{"formula": "Al5Zn", "sg": "#8", "xc": "r2SCAN meta-GGA", "unscreened free-electron (Drude) plasma energy [eV]": 11.33, "minimum principal-axis bare plasma energy ħω_p,min [eV]": 10.90, "lowest-energy plasmon [eV]": 15.63, "localized surface plasmon resonance quality factor −ε_1/ε_2 at 633 nm": 3.5, "solar absorptance of an opaque sample [%]": 7, "luminous transmittance of a 10 nm thick film [%]": 8}